Calculated properties

Within r2SCAN+rVV10, Pt(111) deposited on Al2O3(0001) (corundum structure) (remark: this method failed a lab check: a work of adhesion's change between two substrates) is found to have a wetting angle θ of 117 degrees.